compound & space group & case & theory & remark & result \\
\hline
ordered La₃Sn₀.₅Ge₀.₅ & No. 123 & - & r2SCAN meta-GGA & metallic, and in good metals electrons carry most of the heat & B/G 1.91; vl 3.32 km s⁻¹; vt 1.84 km s⁻¹; mean acoustic wave velocity 2.05 km s⁻¹; Debye temp. 195 K; glass limit of κ_lat 0.40 W/m-K \\
Ca12MgAg5 & Immm & - & r2SCAN meta-GGA & - & elastic modulus c44 10.4 GPa; elastic modulus c55 15.1 GPa; elastic modulus c66 12.8 GPa \\
YAlSe₃ & No. 36 & - & r²SCAN+rVV10 & - & electron effective mass along a 0.27 m₀; effective electron mass in the c direction 1.6 m₀; me* along b 5.1 m₀ \\
Pm₄SmN₅ & No. 79 & - & r²SCAN shifted to the HSE06 gap & - & n∞ 3.48; optical dielectric constant 12.1; n at 589 nm 2.78; Δn(λ → ∞) 0.271; birefringence at 589 nm 0.081; E_onset (direct absorption, α = 1/μm) 0.81 eV \\
NaMnScTe₃ & No. 63 & - & HSE06 hybrid DFT & - & calculated direct gap Eg^dir 1.83 eV; calculated Eg^SOC 1.62 eV \\
spinel manganese ferrite & - & - & LAK & - & rigidity modulus μ of the isotropic aggregate 66.5 GPa; isotropic Young's modulus 175 GPa; isotropic transverse contraction ratio 0.319; elastic stiffness constant C11 222 GPa; elastic stiffness constant C12 131 GPa; elastic stiffness constant C13 131 GPa \\
NbMoZn₄ & No. 216 & - & r2SCAN meta-GGA & - & unscreened Drude ħω_p 3.54 eV; energy of the lowest-lying plasmon 16.27 eV; solar-weighted absorptance of an optically thick sample 44 %; luminous transmittance of a 10 nm thick film 17 %; average imaginary part of the interband relative permittivity (800–2500 nm) 32 \\
Ba₄Tl₃InBi₂As₂ & No. 8 & - & r2SCAN meta-GGA & doubtful & conduction-band effective mass 0.47 m₀ \\
La₄Si₂O₇Se₃ & No. 141 & Zr substitutional on La, site 16h at 0 0.01 0.33 & r²SCAN with HSE06 band edges & - & ZPL energy for hole capture by the 0 charge state 2.21 eV; relaxation energy E_rel (hole capture, initial charge 0) 0.62 eV; avg. phonon energy (h⁺ capture at q = 0) 45 meV; lower bound on the Huang–Rhys factor S for hole capture in charge state 0 14.0; luminescence band maximum for radiative capture of a hole by the defect with charge 0 1.59 eV \\
Ge2OF2 & C2/m & - & r²SCAN+rVV10 & - & ΔE(VB1–VB2) 0.34 eV \\
NiPd₂Ga₈ & No. 12 & - & r2SCAN meta-GGA & - & resistivity–mean free path product along the worst axis 15.4 ×10⁻¹⁶ Ω m² \\
ordered Sn₀.₅GeSi₀.₅C & No. 1 & - & r2SCAN meta-GGA & - & N(E) within ~0.4 eV of EF 0.107 states/eV per atom; energy relative to the composition-weighted average of Ge₃SiC₂ and Sn₃SiC₂ in their Cm forms 39.74 meV atom⁻¹ \\
LiNbO3-type MgTiO3 & R3c & - & r2SCAN meta-GGA & - & average on-site force constant of Mg 169 N/m; average on-site force constant of Ti 396 N/m; average on-site force constant of O 218 N/m \\
Mg₃Ni₇As₄ & No. 12 & - & r2SCAN meta-GGA & - & ε2^inter(0.5 eV) 88; ε2^inter(0.75 eV) 49; ε2^inter(1 eV) 27; ε2^inter(1.25 eV) 22; ε2^inter(1.5 eV) 17; ε2^inter(2 eV) 16 \\
In₃Ta₃O₆(BO₃)₂ & No. 189 & - & r2SCAN meta-GGA & - & bulk modulus (K) 173 GPa \\
rutile-type iridium oxide & - & +2.25% shear strain between [100] and [001] & vdW-DF-C09 & - & N(E) within ~0.2 eV of EF 0.471 states/eV per atom; total energy per atom referenced to zero strain 1.846 meV atom⁻¹; shear stress τ 2.464 GPa \\
Bi4O3(BO3)2 & P21/c & - & HSEsol & - & optical dielectric constant 4.78 \\
Nb₂PtGa₃ & No. 194 & (0001) surface, 3 Ga termination above Nb and, on the other side, Nb termination above Pt & r2SCAN meta-GGA & - & average surface formation energy 2.13 J m⁻²; tensile surface stress averaged over both faces and all in-plane directions 3.3 N/m \\
P-3m1 CaMg2Sb2(0001) on P-3m1 AgScSe2(10-12) & - & - & r²SCAN+rVV10 with HSE06 band edges & - & valence band step from the substrate to the film 0.62 eV; conduction band step from the substrate to the film 0.44 eV \\
Zr2IClBr4 & Cm & Cm order with 67% unlike pairs & rMS-RPBEl & doubtful: it includes the strain energy of another functional's geometry & E_f -1.37 eV per atom \\
wurtzite aluminum nitride & - & interstitial H next to a vacancy on the N sublattice & HSE06 hybrid DFT & the atom fills the vacancy & pairing energy (positive if bound) for V_{N} (q = +1) + Hᵢ (q = +1) → (V_{N}–Hᵢ) (q = +2) 1.35 eV \\
ordered AgAlTe₀.₅S₁.₅ & No. 5 & (2 0 1̄) surface, Ag termination above S, from the bulk band edges & r2SCAN meta-GGA & - & surface ionization potential (IP) 5.86 eV \\
Pt₄In & No. 87 & (1 0 0) surface, 6.3 Å film & DFT (PBEsol) & - & work function φ 5.09 eV \\
Ca₆GaN₅ & No. 193 & - & r2SCAN meta-GGA & - & formation energy relative to the convex hull 0.0 meV atom⁻¹; atomization energy per atom 4.25 eV per atom; ρ_calc 3.04 g/cc \\